Calculated properties

## Ba2ZnO3 (001) [C2/c]/Ge (100) [Fd-3m]
r2SCAN+rVV10 results
W_sep: 1.26 J m-2
shortest nearest-neighbor distance across the interface: 1.87 Å
potential step due to the interface dipole: -2.29 eV

## CaNb2O4 (010) [Pbcm]/SiSe2 (100) [Ibam]
r2SCAN+rVV10 results
W_sep: 0.48 J m-2
shortest nearest-neighbor distance across the interface: 2.99 Å
potential step due to the interface dipole: -1.39 eV

## KCl (110) [Fm-3m]/GaP (110) [F-43m]
r2SCAN+rVV10 results
W_sep: 0.297 J m-2
shortest nearest-neighbor distance across the interface: 2.31 Å
potential step due to the interface dipole: -1.20 eV

## Ni3B (011) [Pnma]/Ba3SiO5 (112) [I4/mcm]
r2SCAN+rVV10 results
remark: this method failed a lab check: work of separation
W_sep: 0.93 J m-2

## Fd-3m LaMg2(100) on C2/m BiSe2(10-1)
r2SCAN+rVV10 results
remark: this method failed a lab check: work of separation
W_sep: 2.80 J m-2

## Mg (0001)–ScB2 (10−11) interface
r2SCAN+rVV10 results
W_sep: 1.81 J m-2
W_ad (capped at 2γ_metal): 1.33 J m-2
wetting angle: 0 °
interfacial distance: 1.98 Å

## P2/c ScNbO4(010) on P-421m BaS3(001)
r2SCAN+rVV10 results
W_sep: 0.559 J m-2
shortest nearest-neighbor distance across the interface: 2.62 Å
potential step due to the interface dipole: -0.174 eV

## Ag (111) [Fm-3m]/Ta2N (0001) [P-31m]
r2SCAN+rVV10 results
W_sep: 3.24 J m-2
shortest nearest-neighbor distance across the interface: 2.70 Å
work function difference (Ag minus Ta2N): -0.459 eV

## Sr2Nb5O9 (001) [P4/mmm]/TaIr3 (100) [Pm-3m]
r2SCAN+rVV10 results
W_sep: 2.15 J m-2
shortest nearest-neighbor distance across the interface: 2.44 Å
work function difference (Sr2Nb5O9 minus TaIr3): -1.63 eV

## CaO (100) [Fm-3m]/GaN (110) [F-43m]
r2SCAN+rVV10 results
W_sep: 0.877 J m-2
shortest nearest-neighbor distance across the interface: 1.96 Å
potential step due to the interface dipole: -1.97 eV

## CaPtF6 (12-32) [R-3]/MgGeO3 (110) [C2/c]
r2SCAN+rVV10 results
W_sep: 0.95 J m-2
shortest nearest-neighbor distance across the interface: 1.98 Å
potential step due to the interface dipole: -0.69 eV

## Li (110) [Im-3m]/SrGa4 (112) [I4/mmm]
r2SCAN+rVV10 results
W_sep: 1.38 J m-2
shortest nearest-neighbor distance across the interface: 2.58 Å
work function difference (Li minus SrGa4): -0.586 eV

## RuB2 (100) [Pmmn]/Ru (0001) [P63/mmc]
r2SCAN+rVV10 results
W_sep: 4.60 J m-2
shortest nearest-neighbor distance across the interface: 2.10 Å
work function difference (RuB2 minus Ru): 0.03 eV

## Fm-3m CdO(100) on R-3m RbSmO2(10-14)
r2SCAN+rVV10 results
W_sep: 0.81 J m-2
shortest nearest-neighbor distance across the interface: 2.32 Å
potential step due to the interface dipole: 1.40 eV

## PrB6 (111) [Pm-3m]/Cu (100) [Fm-3m], lattice match 3
r2SCAN+rVV10 results
W_sep: 2.31 J m-2
shortest nearest-neighbor distance across the interface: 2.02 Å
work function difference (PrB6 minus Cu): -0.545 eV

## Pd(111) on Ga2O3(0001) (corundum structure)
r2SCAN+rVV10 results
remark: this method failed a lab check: a work of adhesion's change between two substrates
W_sep: 1.42 J m-2
W_ad (capped at 2γ_metal): 1.42 J m-2
wetting angle: 104 °